Simulation summary

crystal	space group	case	method	remark	result
amorphous Al2SiO5	-	O vacancy, mean over sites	r2SCAN	the same calculation in HSE06 failed its lab check; a learned potential made the glass	transition level above valence band (+2/+1) 3.22 eV; transition level above valence band (+1/0) 1.83 eV; transition level above valence band (0/-1) 4.52 eV; transition level above valence band (-1/-2) 4.42 eV; transition level above valence band (+2/0) 2.52 eV; transition level above valence band (0/-2) 4.47 eV
Mg3N2	Ia-3	Cu_Mg	HSE06	-	transition level above valence band (+1/0) 0.52 eV; transition level below conduction band (+1/0) 2.23 eV; transition level above valence band (0/-1) 1.50 eV; transition level below conduction band (0/-1) 1.25 eV
NaTl3In2Br6	C2/m	-	r2SCAN+rVV10	-	electrons per atom (filled shells, Tl 6s) 1.9; band centre from the valence band top (filled shells, Tl 6s) -4.35 eV; electrons per atom (filled shells, Tl 6p) 0.8; electrons per atom (filled shells, In 5s) 1.9; band centre from the valence band top (filled shells, In 5s) -2.52 eV; electrons per atom (filled shells, In 5p) 0.9
Pb(AsF6)2	P-4m2	-	r2SCAN+rVV10	-	gap slope with pressure -197 meV/GPa; calculated gap slope with log volume 3.33 eV; calculated least direct gap slope with log volume 1.14 eV; hydrostatic bulk modulus 16.9 GPa
Ca2Rh4GaGe3	P-4m2	-	r2SCAN	-	interband ε2 (3 eV) 8.6; interband ε2 (5 eV) 5.4
NaYP2O7	P2_1	-	r2SCAN	-	rms displacement along one axis at 0 K (Na) 0.071 Å; rms displacement along one axis at 0 K (Y) 0.039 Å; rms displacement along one axis at 0 K (P) 0.043 Å; rms displacement along one axis at 0 K (O) 0.063 Å
WZ InP	-	-	r2SCAN+SOC	-	undoped carriers of each sign (600 K) 1.9e+14 per cm³; undoped carriers of each sign (900 K) 1.6e+16 per cm³
TiV5	Cmmm	(100) surface, 10.8 Å film	LDA	-	density of states within about 0.2 eV of the Fermi level 1.700 states/eV per atom
Mg2MoB4	R-3m	-	LDA	-	density 4.29 g/cm³; energy above competing phases 74 meV/atom; states at Fermi level 0.20 per eV per atom
La4ThP5	I4/m	-	r2SCAN+rVV10	-	nearest neighbours (Th–P) 2.93 Å; nearest neighbours (La–P) 3.00 Å
Zr2Co3Pt3	Pmmm	-	r2SCAN	-	magnetisation 0.26 T; spin polarisation at Fermi level -80 %
Ta4Pt5Zn	P4/mmm	-	r2SCAN	metallic, and in good metals electrons carry most of the heat	bulk over shear modulus 2.09; longitudinal sound speed 4.66 km/s; transverse sound speed 2.52 km/s; mean sound speed 2.81 km/s; Debye temperature 334 K; minimum lattice thermal conductivity 0.86 W/(m K)
Cs2RbTlF4	P2/m	-	PBEsol	-	energy of formation -2.40 eV/atom
tetragonal Zr3GeO8(101)/trigonal CaMg2N2(0001) stack	-	-	r2SCAN+rVV10 with HSE06 band edges	-	valence offset (film less substrate) -2.76 eV; conduction offset (film less substrate) -0.351 eV
RhPd14Cu	Amm2	-	r2SCAN+SOC	-	orbital moments (spins along b, Cu) 0.006 μB
Sc2Ir3Si	R-3m	-	r2SCAN	-	width of hyperbolic range 0.00 eV; mean interband ε2 from 800 to 2500 nm 41
LiPu4O12	C2/m	-	r2SCAN	-	calculated band gap with spin-orbit coupling 0.00 eV
MnRhNiGa	Pmmm	-	HSE06	-	net moment 1.23 μB/atom
HfCoCuAl	Pmm2	-	PBEsol	-	bulk modulus 148 GPa
K3SiF7	P4/mbm	-	LDA	-	calculated widest gap near the Fermi level 6.025 eV; calculated gap between filled and empty levels 6.025 eV
Cd6STe5	C222	Se substituting for Te (site 1 of 3), 1 in 20	HSE06	-	calculated widest gap near the Fermi level 1.483 eV; calculated gap between filled and empty levels 1.483 eV
La4Co2Zn2BC	I4/mmm	-	PBEsol	-	density of states within about 0.2 eV of the Fermi level 0.645 states/eV per atom
BaCaTe4	P4/nbm	-	r2SCAN+rVV10 and r2SCAN	-	electron Frohlich coupling 0.892; electron polaron binding 17 meV; electron polaron mass 0.54 m_e; hole Frohlich coupling 0.734; hole polaron binding 14 meV; hole polaron mass 0.41 m_e
NaCaSiO3(OH)	P21	P on Si's site, in the growth that favours it most	r2SCAN with HSE06 band edges	-	formation energy with Fermi level at valence band top (charge +1) -2.44 eV; formation energy with Fermi level at valence band top (charge -1) 7.82 eV